Calculated properties

[DFT-r2SCAN] tetragonal Al₂PtZr₂ (P4/mbm, no. 127): V_zz(Zr) = -6.69 ×10²¹ V/m², η of the EFG at Zr = 0.18, Zr NQCC (absolute value) = 28.5 MHz, highest-frequency Zr NQR line = 8.48 MHz, V_zz(Al) = 1.06 ×10²¹ V/m²
[DFT-r2SCAN] Mg3Pd2AgIn3 (P-62m): V_zz(Mg) = -0.59 ×10²¹ V/m², η of the EFG at Mg = 0.89, Mg NQCC (absolute value) = 2.83 MHz, highest-frequency Mg NQR line = 0.762 MHz, V_zz(Pd) = 1.48 ×10²¹ V/m², η of the EFG at Pd = 0.00
[DFT-r2SCAN] tetragonal Ir₅WTa₄ (P4/mmm, no. 123): V_zz(W) = 8.68 ×10²¹ V/m², η of the EFG at W = 0.00
[DFT-r2SCAN] tetragonal AlZnPtRh (P4mm, no. 99): V_zz(Rh) = 0.53 ×10²¹ V/m², η of the EFG at Rh = 0.00, V_zz(Zn) = 0.46 ×10²¹ V/m², η of the EFG at Zn = 0.00, Zn NQCC (absolute value) = 1.36 MHz, highest-frequency Zn NQR line = 0.407 MHz
[DFT-r2SCAN] trigonal GaMgYGe₂ (P3m1, no. 156): V_zz(Ga) = -1.05 ×10²¹ V/m², η of the EFG at Ga = 0.00, Ga NQCC (absolute value) = 4.32 MHz, highest-frequency Ga NQR line = 2.16 MHz
[r2SCAN+rVV10] rhombohedral PbTl₃Cs₃Br₈ (R3̄m, no. 166): V_zz(Cs) = -6.70 ×10²¹ V/m², η of the EFG at Cs = 0.15, Cs NQCC (absolute value) = 0.556 MHz, highest-frequency Cs NQR line = 0.119 MHz, V_zz(Tl) = 4.22 ×10²¹ V/m², η of the EFG at Tl = 0.25
[r2SCAN+rVV10] trigonal La₃As₂Se (P3̄m1, no. 164): V_zz(As) = 1.09 ×10²¹ V/m², η of the EFG at As = 0.00, As NQCC (absolute value) = 8.18 MHz, highest-frequency As NQR line = 4.09 MHz, V_zz(Se) = -1.65 ×10²¹ V/m², η of the EFG at Se = 0.00
[r2SCAN+U] tetragonal NpIn₂Cl₆ (P4₂/mnm, no. 136): V_zz(In) = -1.21 ×10²¹ V/m², η of the EFG at In = 0.16, In NQCC (absolute value) = 22.6 MHz, highest-frequency In NQR line = 3.75 MHz
[DFT-r2SCAN] orthorhombic AlNbTa₆ (Cmmm, no. 65): V_zz(Nb) = 6.40 ×10²¹ V/m², η of the EFG at Nb = 0.51, Nb NQCC (absolute value) = 49.5 MHz, highest-frequency Nb NQR line = 8.07 MHz, V_zz(Al) = -0.69 ×10²¹ V/m², η of the EFG at Al = 0.59
[DFT-r2SCAN] tetragonal Pd₁₄CrV (P4/mmm, no. 123): V_zz(V) = -0.82 ×10²¹ V/m², η of the EFG at V = 0.00, V NQCC (absolute value) = 1.03 MHz, highest-frequency V NQR line = 0.220 MHz, V_zz(Cr) = 1.47 ×10²¹ V/m², η of the EFG at Cr = 0.00
[DFT-r2SCAN] tetragonal Mn₄Y₃LaSi₄ (P4mm, no. 99): V_zz(La) = 1.51 ×10²¹ V/m², η of the EFG at La = 0.00, La NQCC (absolute value) = 7.53 MHz, highest-frequency La NQR line = 1.61 MHz
[r2SCAN+U] monoclinic VCr₃Li₄O₈ (P2/m, no. 10): V_zz(V) = 7.85 ×10²¹ V/m², η of the EFG at V = 0.61, V NQCC (absolute value) = 9.87 MHz, highest-frequency V NQR line = 2.03 MHz
[DFT-r2SCAN] monoclinic Tl₂Mg(SO₄)₂·6H₂O (P2₁/c, no. 14): V_zz(Tl) = -4.22 ×10²¹ V/m², η of the EFG at Tl = 0.39, V_zz(Mg) = -0.85 ×10²¹ V/m², η of the EFG at Mg = 0.67, Mg NQCC (absolute value) = 4.08 MHz, highest-frequency Mg NQR line = 1.14 MHz
[r2SCAN+U+rVV10] orthorhombic CuTlCs₂Br₅ (Cmc2₁, no. 36): V_zz(Tl) = -8.33 ×10²¹ V/m², η of the EFG at Tl = 0.46, V_zz(Cu) = 1.64 ×10²¹ V/m², η of the EFG at Cu = 0.35, Cu NQCC (absolute value) = 8.74 MHz, highest-frequency Cu NQR line = 4.46 MHz
[DFT-r2SCAN] tetragonal Zn₅Ni₄Nb (P4/mmm, no. 123): V_zz(Nb) = 6.77 ×10²¹ V/m², η of the EFG at Nb = 0.00, Nb NQCC (absolute value) = 52.4 MHz, highest-frequency Nb NQR line = 8.73 MHz
[DFT-r2SCAN] monoclinic Ag₆Sc₂Y (C2/m, no. 12): V_zz(Y) = -2.76 ×10²¹ V/m², η of the EFG at Y = 0.22, V_zz(Sc) = 0.64 ×10²¹ V/m², η of the EFG at Sc = 0.34, Sc NQCC (absolute value) = 3.41 MHz, highest-frequency Sc NQR line = 0.721 MHz
[DFT-r2SCAN] monoclinic RhScY (P2₁/m, no. 11): V_zz(Y) = 1.93 ×10²¹ V/m², η of the EFG at Y = 0.48, V_zz(Sc) = -0.76 ×10²¹ V/m², η of the EFG at Sc = 0.17, Sc NQCC (absolute value) = 4.06 MHz, highest-frequency Sc NQR line = 0.866 MHz
[r2SCAN+rVV10] tetragonal Pd₄CaBa₂Sb₃ (P4̄m2, no. 115): V_zz(Ba) = -4.61 ×10²¹ V/m², η of the EFG at Ba = 0.97, Ba NQCC (absolute value) = 26.3 MHz, highest-frequency Ba NQR line = 15.1 MHz, V_zz(Ca) = 4.01 ×10²¹ V/m², η of the EFG at Ca = 0.00
[DFT-r2SCAN] orthorhombic AgPdCaSr (Amm2, no. 38): V_zz(Ag) = 8.35 ×10²¹ V/m², η of the EFG at Ag = 0.04
[DFT-r2SCAN] trigonal PaS₂O₈Cl (P3̄m1, no. 164): V_zz(Cl) = 15.1 ×10²¹ V/m², η of the EFG at Cl = 0.00, Cl NQCC (absolute value) = 29.8 MHz, highest-frequency Cl NQR line = 14.9 MHz
[r2SCAN+U+rVV10] triclinic CrHP₂O₇·7H₂O (P1̄, no. 2): V_zz(Cr) = 0.59 ×10²¹ V/m², η of the EFG at Cr = 0.52, Cr NQCC (absolute value) = 2.15 MHz, highest-frequency Cr NQR line = 1.12 MHz
[r2SCAN+rVV10] triclinic C₁₄H₁₇ClN₂O₃ (P1̄, no. 2): V_zz(Cl) = 35.4 ×10²¹ V/m², η of the EFG at Cl = 0.02, Cl NQCC (absolute value) = 70.0 MHz, highest-frequency Cl NQR line = 35.0 MHz
[DFT-r2SCAN] tetragonal Al₄ZnCu₃Ca₂ (P4̄m2, no. 115): V_zz(Ca) = 1.06 ×10²¹ V/m², η of the EFG at Ca = 0.21, Ca NQCC (absolute value) = 1.05 MHz, highest-frequency Ca NQR line = 0.224 MHz, V_zz(Zn) = -1.26 ×10²¹ V/m², η of the EFG at Zn = 0.00
[r2SCAN+rVV10] triclinic C₈H₁₁NO₃S₂ (P1̄, no. 2): V_zz(N) = -9.85 ×10²¹ V/m², η of the EFG at N = 0.90, N NQCC (absolute value) = 4.87 MHz, highest-frequency N NQR line = 4.75 MHz